NiCu5Al6 in Cmmm
functional: r²SCAN
ε′(633 nm): -12
imaginary part of the dielectric function at 633 nm: 35

YGaSe2 in R-3m
functional: PET-OMat-S (machine-learned potential)
compression modulus: 38 GPa

SbSe2 in Cmc21
functional: r²SCAN+rVV10
shear modulus: 16 GPa
Young's modulus: 40 GPa

NaLa3SiS7 in P63
functional: r²SCAN
conduction-band effective mass parallel to the ab plane: 2.1 mₑ
electron m* (∥ c): 0.67 mₑ

Hf3Cu4Zn2 in C2/m
functional: r²SCAN
first-neighbor distance r(Cu–Zn): 2.47 Å
first-neighbor distance r(Hf–Cu): 2.80 Å

Sr3B6O11F2 in P21, boron monovacancy (V_B), Wyckoff position 2a (0.1, 0.86, 0.94)
functional: r²SCAN with HSE06 band edges
number of unpaired electrons in the +2 charge state: 1
number of unpaired electrons in the +1 charge state: 0.00
number of unpaired electrons in the 0 charge state: 1
number of unpaired electrons in the -2 charge state: 1
number of unpaired electrons in the -3 charge state: 0.00

CuAl (11-2)/AlSb (110) Schottky contact
functional: r²SCAN+rVV10 with HSE06 band edges
remark: this method failed a lab check: a barrier's change between two metals on one substrate
electron Schottky barrier: 0.97 eV
hole Schottky barrier: 0.59 eV

Zr4RhGa in P4/mcc
functional: r²SCAN
near-Fermi-level density of states (DOS, window half-width ≈ 0.4 eV): 1.153 states/eV per atom

Eu2ZnGe2OS6 in P-421m
functional: HSEsol
Eu spin moment: 6.86 Bohr magnetons

KNiP3O9 in R3
functional: HSE
maximum absolute site-projected moment within Ni spheres: 1.76 Bohr magnetons

CdHfCl6 in P-31c
functional: r²SCAN+rVV10
energy above the hull (EAH): 0.0 meV atom⁻¹
cohesion energy: 3.88 eV/atom
density: 3.95 g cm⁻³
formation energy per atom including spin-orbit coupling: -1.892 eV/atom

YPd2Zn2 in I4/mmm
functional: r²SCAN
Y-4d N(E_F) per eV per Y atom: 0.70
Pd-4d N(E_F) per eV per Pd atom: 0.15
Zn-3d N(E_F) per eV per Zn atom: 0.007

K2Zn2STe2 in C2/m
functional: PET-OMAD-S (machine-learned potential)
elastic Debye temperature θ_D: 187.8 K

AgAuGa2Te4 in I-4, temperature: 300 K
functional: r²SCAN+rVV10
heat-carrier mean free path (median): 6.8 nm
median group velocity of heat-carrying phonons: 1.3 km/s
median lifetime of heat-carrying phonons: 5.4 ps

Rb2CuCl4 in Cmce
functional: PBE+D3
heat of formation: -1.48 eV/atom

Ag2SnTeS2 in Cmc21
functional: an optimally tuned hybrid (PBE-based)
tuned fraction of short-range exact exchange: 26.6 %
position variance ⟨r²⟩ − ⟨r⟩² of the tuning Wannier function: 2.06 Å²